Calculated properties

According to r2SCAN+rVV10, Ca2PI (R-3m) has an electric field gradient Vzz at Ca of 1.72 ×10²¹ V/m², an asymmetry parameter η of the Ca EFG tensor of 0.00, an absolute value of the nuclear quadrupole coupling constant of calcium of 1.69 MHz, a max. NQR freq. (Ca) of 0.363 MHz, an electric field gradient Vzz at P of 1.30 ×10²¹ V/m² and an asymmetry parameter η of the P EFG tensor of 0.00.

At the r²SCAN level, Sc3RhAl3Sn2 (P-62m) shows an electric field gradient Vzz at Al of -2.64 ×10²¹ V/m², an asymmetry parameter η of the Al EFG tensor of 0.21, an absolute value of the nuclear quadrupole coupling constant of aluminum of 9.37 MHz, a max. NQR freq. (Al) of 2.79 MHz, an electric field gradient Vzz at Sn of -9.96 ×10²¹ V/m² and an asymmetry parameter η of the Sn EFG tensor of 0.00.

According to r²SCAN, Mn7GaN2 (P4/mmm) has an electric field gradient Vzz at Ga of 0.48 ×10²¹ V/m², an asymmetry parameter η of the Ga EFG tensor of 0.00, an absolute value of the nuclear quadrupole coupling constant of gallium of 1.99 MHz, a max. NQR freq. (Ga) of 0.997 MHz, an electric field gradient Vzz at N of -0.51 ×10²¹ V/m² and an asymmetry parameter η of the N EFG tensor of 0.00.

According to r²SCAN, Zr2Rh3Au (P-3m1) has an electric field gradient Vzz at Zr of 3.43 ×10²¹ V/m², an asymmetry parameter η of the Zr EFG tensor of 0.00, an absolute value of the nuclear quadrupole coupling constant of zirconium of 14.6 MHz and a max. NQR freq. (Zr) of 4.38 MHz.

According to r²SCAN, Zr2AlSn (P2_1/m) has an electric field gradient Vzz at Al of -1.19 ×10²¹ V/m², an asymmetry parameter η of the Al EFG tensor of 0.05, an absolute value of the nuclear quadrupole coupling constant of aluminum of 4.22 MHz, a max. NQR freq. (Al) of 1.26 MHz, an electric field gradient Vzz at Sn of -2.59 ×10²¹ V/m² and an asymmetry parameter η of the Sn EFG tensor of 0.53.

According to r2SCAN+U, Li4FeAsO6 (C2) has an electric field gradient Vzz at Fe of 2.77 ×10²¹ V/m², an asymmetry parameter η of the Fe EFG tensor of 0.22, an electric field gradient Vzz at As of -1.02 ×10²¹ V/m², an asymmetry parameter η of the As EFG tensor of 0.00, an absolute value of the nuclear quadrupole coupling constant of arsenic of 7.68 MHz and a max. NQR freq. (As) of 3.84 MHz.

At the r²SCAN level, La2GeO2S3 (Pnma) shows an electric field gradient Vzz at La of 8.99 ×10²¹ V/m², an asymmetry parameter η of the La EFG tensor of 0.08, an absolute value of the nuclear quadrupole coupling constant of lanthanum of 44.8 MHz, a max. NQR freq. (La) of 9.59 MHz, an electric field gradient Vzz at Ge of -9.09 ×10²¹ V/m² and an asymmetry parameter η of the Ge EFG tensor of 0.08.

At the r²SCAN level, Y4SiS3 (I4/mmm) shows an electric field gradient Vzz at Si of -0.86 ×10²¹ V/m² and an asymmetry parameter η of the Si EFG tensor of 0.00.

At the r²SCAN level, La3Tc2O10 (C2/m) shows an electric field gradient Vzz at Tc of 5.51 ×10²¹ V/m², an asymmetry parameter η of the Tc EFG tensor of 0.29, an absolute value of the nuclear quadrupole coupling constant of technetium of 17.2 MHz and a max. NQR freq. (Tc) of 2.84 MHz.

According to r²SCAN, YPd4GaAl2 (R-3m) has an electric field gradient Vzz at Y of -2.34 ×10²¹ V/m², an asymmetry parameter η of the Y EFG tensor of 0.00, an electric field gradient Vzz at Ga of -0.24 ×10²¹ V/m², an asymmetry parameter η of the Ga EFG tensor of 0.00, an absolute value of the nuclear quadrupole coupling constant of gallium of 0.997 MHz and a max. NQR freq. (Ga) of 0.498 MHz.

According to r2SCAN+rVV10, Cs2Au2SnS4 (Fddd) has an electric field gradient Vzz at S of -13.4 ×10²¹ V/m², an asymmetry parameter η of the S EFG tensor of 0.59, an absolute value of the nuclear quadrupole coupling constant of sulfur of 22.5 MHz and a max. NQR freq. (S) of 11.9 MHz.

At the r2SCAN+U level, LiCr(PO4)(OH) (P-1) shows an electric field gradient Vzz at Li of 0.125 ×10²¹ V/m², an asymmetry parameter η of the Li EFG tensor of 0.70, an absolute value of the nuclear quadrupole coupling constant of lithium of 0.121 MHz, a max. NQR freq. (Li) of 0.065 MHz, an electric field gradient Vzz at H of 3.56 ×10²¹ V/m² and an asymmetry parameter η of the H EFG tensor of 0.08.